Calculated properties

compound & symmetry & theory & unit-cell volume (16 atoms) [Å³] \\
\hline
Pd3AuS4 & P42/m & r2SCAN meta-GGA & 287.0 \\